First-principles data

Task: estimate the r2SCAN meta-GGA result for ZnAg2SiTe4 (I-42m).
Answer: magnetic moment per atom 0.0 μB per atom

Q: What does HSE06 hybrid DFT give for SnGa2GeO7 (P-1)?
A: The magnetic moment per atom is 0.0 μB per atom.

Task: estimate the r2SCAN+rVV10 result for MoCrGaTe4 (P4/nmm) (remark: the magnetic order is undecided).
Answer: magnetic moment per atom 0.0 μB per atom

Q: What does r2SCAN meta-GGA give for PbTcO3 (R-3c)?
A: The magnetic moment per atom is 0.0 μB per atom.

Q: What does r2SCAN meta-GGA give for Al4Co5Ti (P4/mmm)?
A: The magnetic moment per atom is 0.0 μB per atom.

Q: What does r2SCAN+rVV10 give for PbBa2Se (Cmcm)?
A: The magnetic moment per atom is 0.0 μB per atom.

Task: estimate the r2SCAN meta-GGA result for VTi5N6 (C2/m).
Answer: magnetic moment per atom 0.0 μB per atom

Task: estimate the r2SCAN meta-GGA result for EuVO4 (I41/amd).
Answer: magnetic moment per atom 1.0 μB per atom

Q: What does r2SCAN meta-GGA give for Ca4MnSi3 (I4/mcm)?
A: The magnetic moment per atom is 0.0 μB per atom.

Q: What does HSE06 hybrid DFT give for NpBi6O12 (R-3) (remark: the magnetic order is undecided)?
A: The magnetic moment per atom is 0.1 μB per atom.

Q: What does r2SCAN meta-GGA give for Ta3LiK2O9 (Cmmm)?
A: The magnetic moment per atom is 0.0 μB per atom.

Task: estimate the r2SCAN+U result for Pu3Rb5O12 (P-62m).
Answer: magnetic moment per atom 0.2 μB per atom

Q: What does r2SCAN+rVV10 give for ZnAg2SiO4 (Pc)?
A: The magnetic moment per atom is 0.0 μB per atom.

Task: estimate the WC result for Au3FeC6N6 (P-31m).
Answer: magnetic moment per atom 0.0 μB per atom

Task: estimate the r2SCAN meta-GGA result for Al4FeY2Ge2 (I4/mmm).
Answer: magnetic moment per atom 0.0 μB per atom

Task: estimate the r2SCAN meta-GGA result for PbZrHf2B5 (Cmmm).
Answer: magnetic moment per atom 0.0 μB per atom

Q: What does r2SCAN meta-GGA give for VLuAsO (Pmma)?
A: The magnetic moment per atom is 0.0 μB per atom.

Task: estimate the rVV10 result for PtReS3Se (P3m1) (keeping the TaPtS3Se lattice).
Answer: magnetic moment per atom 0.1 μB per atom

Task: estimate the r2SCAN+U result for Cu2Fe3SnP6O24 (P1).
Answer: magnetic moment per atom 0.1 μB per atom

Q: What does r2SCAN meta-GGA give for Ag2IrSc3 (Cmmm)?
A: The magnetic moment per atom is 0.0 μB per atom.

Q: What does v2-sregTM give for a (0001)-oriented Fe3Si surface (P6_3/mmc) (thickness t = 8.1 Å)?
A: The magnetic moment per atom is 1.6 μB per atom.

Q: What does HSE06 hybrid DFT give for HTT NiLa2O4 (ε = +4.5% along [001], all other strain components zero) (remark: not the ground state)?
A: The magnetic moment per atom is 0.3 μB per atom.

Task: estimate the HSE06 hybrid DFT result for BiLaBa2O6 (P2_1/c).
Answer: magnetic moment per atom 0.0 μB per atom

Q: What does DFT (PBEsol) give for In4Fe3 (C2/m) (pressurized to 12 GPa)?
A: The magnetic moment per atom is 0.0 μB per atom.

Task: estimate the r2SCAN meta-GGA result for Cu5Pd2Mn (Pbam).
Answer: magnetic moment per atom 0.0 μB per atom

Task: estimate the r2SCAN meta-GGA result for Ca4SiO2 (P4mm) (remark: the magnetic order is undecided).
Answer: magnetic moment per atom 0.0 μB per atom

Q: What does r2SCAN+U give for CeK3Sb2O6 (P-3m1)?
A: The magnetic moment per atom is 0.1 μB per atom.

Task: estimate the HSE03 result for AgCoZnGa (F-43m) (on the lattice of IrCoZnGa).
Answer: magnetic moment per atom 0.4 μB per atom

Task: estimate the r2SCAN meta-GGA result for Mo2Y2O7 (Fd-3m) (pressurized to 15 GPa).
Answer: magnetic moment per atom 0.4 μB per atom

Q: What does r2SCAN+rVV10 give for RbNbB2O6 (Pmn21)?
A: The magnetic moment per atom is 0.0 μB per atom.

Task: estimate the r2SCAN meta-GGA result for MgP2 (Pna21).
Answer: magnetic moment per atom 0.0 μB per atom

Task: estimate the SCAN+rVV10 result for MnFeAgAl3 (I4/mmm) (remark: doubtful: the cell isn't fully relaxed).
Answer: magnetic moment per atom 0.9 μB per atom